Simulation summary

Within r2SCAN+U, YCoO3 in Pnma is found to have a magnetic moment of 0.00 μB per atom.
Within r²SCAN, Y2MnCo2Si5 in C2/c is found to have a magnetic moment of 0.18 μB per atom.
Within LAK, β-zinc diphosphide is found to have a magnetic moment of 0.00 μB per atom.
BiCZr3 in Cmcm was studied in r2SCAN+rVV10, where its magnetic moment equals 0.00 μB per atom.